DFT results

Crystal  Space group  Case  Method  Remark  Result  experiment
NiPt2Te6  C2/m  -  r2SCAN+rVV10  -  ΔE_f -0.33 eV atom⁻¹  -
hexagonal PuGa₂  P6/mmm, hexagonal  +2.25% biaxial strain in (112̄0), no Poisson relaxation  WC  -  magnetic moment 1.88 Bohr magnetons per atom  -
trigonal Ba₆RhPdIn  P312, trigonal  -  r2SCAN  -  interband imaginary permittivity ε″ at 3 eV 6.2; interband imaginary permittivity ε″ at 5 eV 2.8  -
tetragonal La₂Ir₄PtGe₃  P4̄m2, tetragonal  -  r2SCAN  -  incompressibility 167 GPa  -
γ-TeO₂  P2₁2₁2₁, orthorhombic  Fe substituting for Te  r2SCAN with HSE06 band edges  -  zero-phonon energy for hole capture at a centre of charge -2 2.92 eV; Franck-Condon shift d_FC for capture of a hole by a center of charge -2 1.15 eV; mean phonon energy E_ph for capture of a hole by the -2 charge state 50 meV; Huang–Rhys factor S (lower bound, hole capture, q = -2) 23.0; classical barrier for nonradiative hole capture in charge state -2 0.68 eV; peak emission energy E_em for hole capture at charge -2 (if radiative) 1.77 eV  -
monoclinic Ge₃Se₂I₂  C2/m, monoclinic  -  HSE06  -  calculated E_g 1.13 eV  -
orthorhombic InSnBi  Pnma, orthorhombic  -  G0W0@r2SCAN  -  G0W0 electron lifetime at 2 eV 10.8 fs; λ_IMFP of electrons at an energy of 2 eV (G0W0) 8.3 nm; λ_IMFP of electrons at an energy of 5 eV (G0W0) 1.5 nm; τ_h at 2 eV (G₀W₀) 10.3 fs; G0W0 hole inelastic mean free path at 2 eV 7.2 nm  -
Mg4Cu  I4/m  -  r2SCAN  -  unscreened Drude plasma frequency ħω_p 6.83 eV; lowest of the three principal unscreened plasma energies 6.37 eV; lowest bulk plasmon energy 11.35 eV; plasmonic figure of merit −ε′/ε″ at 633 nm 2.0; solar absorptance at zero transmittance 15 %; VLT (10 nm film) 20 %  -
Al5Sb3Te3  Pmm2  -  r2SCAN+rVV10  -  mean Al on-site force constant 135 N/m; mean Sb on-site force constant 152 N/m; mean Te on-site force constant 104 N/m  -
trigonal EuZn₂P₂  P3̄m1, trigonal  -  r2SCAN  -  B/G 1.53; P-wave velocity V_P 4.80 km s⁻¹; transverse speed of sound 2.84 km s⁻¹; average speed of sound 3.15 km s⁻¹; Debye temperature 347 K; minimum phonon thermal conductivity 0.80 W m-1 K-1  -
Sn2SbSe  P4mm  -  r2SCAN+rVV10  -  E_F-referenced center of mass of the occupied Sb 5p partial DOS -3.08 eV; electron occupation of the 4p subshell per selenium atom 4.5; E_F-referenced center of mass of the occupied Se 4p partial DOS -3.60 eV  -
Mg3Ru5P4  Pm  -  r2SCAN  -  elastic modulus c44 90.9 GPa; elastic modulus c55 80.4 GPa; elastic modulus c66 52.6 GPa; elastic modulus c15 -10.5 GPa; elastic modulus c25 -0.3 GPa; elastic modulus c35 1.1 GPa  -
tetragonal CaRuSn  P4/nmm, tetragonal  -  r2SCAN  -  ΔE_f -0.45 eV atom⁻¹  -
Cu2HgZrSe2Te2  Fmm2  -  AM05  doubtful: it includes the strain energy of another functional's geometry  ΔE_f -0.35 eV atom⁻¹  -
rock-salt BaTe  -  +1.5% biaxial strain in (001), no Poisson relaxation  PET-MAD-S 1.6+D3(BJ) (machine-learned potential)  -  strain energy 5.086 meV/atom; mean in-plane stress (negative in compression) 1.181 GPa  -
tetragonal Ti₂Ni₄AlGa  P4/mmm, tetragonal  -  PET-OMat-S (machine-learned potential)  -  ΔE_f -0.45 eV atom⁻¹  -
Y2MoO6  I-42m  -  r2SCAN  -  incompressibility 132 GPa  -
film of monoclinic V₂Se₉(110) on tetragonal AgIn₅Se₈(001)  -  -  r2SCAN+rVV10  -  W_sep 0.258 J m-2; shortest distance across the interface 2.74 Å; dipole-induced potential shift at the interface -0.0934 eV  -
Mg4ZrPd5  P4/mmm  -  r2SCAN  -  volume 16.2 Å³/atom  -
orthorhombic Se₂S₆  Fddd, orthorhombic  -  r2SCAN+rVV10  -  calculated density 2.77 g cm⁻³; energy relative to competing phases 22 meV/atom; cohesive energy 2.96 eV atom⁻¹  Se2S6 (phase not stated): density = 2.44 g/cm³
rhombohedral Sr₂AuO₂Br  R3̄m, rhombohedral  -  SevenNet-l3i5 (machine-learned potential)  -  incompressibility 48 GPa  -
orthorhombic Fe₈Ge₂B₃  Pmmn, orthorhombic  -  r2SCAN  -  Fermi-level DOS projected onto Fe 3d orbitals (per eV per Fe atom) 0.60; Fermi-level DOS projected onto Ge 4s orbitals (per eV per Ge atom) 0.025; Fermi-level DOS projected onto Ge 4p orbitals (per eV per Ge atom) 0.21; Fermi-level DOS projected onto B 2p orbitals (per eV per B atom) 0.13  -
film of Na on Cd₂SeTe(110)  -  -  r2SCAN  -  interfacial energy per unit area (γ_int) -3.20 J m-2  -
tetragonal ScZrCo₂  P4/mmm, tetragonal  -  r2SCAN  -  local magnetic moment on Sc -0.31 Bohr magnetons; local magnetic moment on Zr -0.31 Bohr magnetons; local magnetic moment on Co 1.31 Bohr magnetons  -
cubic TiCrRuGa  F4̄3m, cubic  -  r2SCAN  -  plasma energy ħω_p 0.70 eV; Fermi-surface rms average of v_F 2.58 ×10⁵ m/s; ρλ 317 ×10⁻¹⁶ Ω m²; transport spin polarization P_t 54 %  -
KGeAs  P63mc  -  r2SCAN+rVV10 shifted to the HSE06 gap  -  calculated absorption onset energy minus bandgap 0.30 eV; photon energy at which the direct absorption coefficient reaches 10 μm⁻¹ 2.28 eV; coefficient of direct absorption for 589 nm light 7.8 per μm; photovoltaic efficiency limit of a 0.5 μm film from direct optical transitions 22.9 %  -
orthorhombic Nb₄Ge₂C  Pbam, orthorhombic  -  r2SCAN  -  average QTAIM charge of Nb 0.99 e; average QTAIM charge of Ge -1.04 e; average QTAIM charge of C -1.89 e  -
SrMnN2  Cmce  -  r2SCAN  -  hole eff. mass (a direction) 0.60 m0; m_h* along b 2.8 m0; m_h* along c 6.6 m0  -
hexagonal Sc₃Hf₄  P6₃/m, hexagonal  -  r2SCAN  -  interband imaginary permittivity ε″ at 0.5 eV 51; interband imaginary permittivity ε″ at 0.75 eV 41; interband imaginary permittivity ε″ at 1 eV 33; interband imaginary permittivity ε″ at 1.25 eV 26; interband imaginary permittivity ε″ at 1.5 eV 22; interband imaginary permittivity ε″ at 2 eV 21  -
FePb4  P4/mcc  on the lattice of FeSn4  PBEsol  -  C44 21.46 GPa; highest spin moment of any atom 1.486 Bohr magnetons  -
rhombohedral Bi₂ZnZrO₆  R3, rhombohedral  Nb substituting for Zr  r2SCAN with HSE06 band edges  -  number of singly occupied orbitals in the +1 charge state 0.00; number of singly occupied orbitals in the 0 charge state 1  -
orthorhombic Ta₆Rh₅Pd  Immm, orthorhombic  -  r2SCAN  -  electron occupation of the 5d subshell per tantalum atom 3.9; E_F-referenced center of mass of the occupied Ta 5d partial DOS -2.61 eV; electron occupation of the 4d subshell per rhodium atom 8.2; E_F-referenced center of mass of the occupied Rh 4d partial DOS -3.16 eV; electron occupation of the 4d subshell per palladium atom 9.1; E_F-referenced center of mass of the occupied Pd 4d partial DOS -4.06 eV  -